DFT results

compound  theory  remark  minimum thermal conductivity κ_min at 300 K from the Cahill model [W/m·K]  high-temperature amorphous limit of thermal conductivity (Cahill–Pohl) [W/m·K]  longitudinal speed of sound [km s⁻¹]  transverse elastic wave velocity [km s⁻¹]
a-(SiO2)0.693(Y2O3)0.196(Al2O3)0.111  r2SCAN+rVV10  a learned potential made the glass  1.1  1.2  5.94  3.26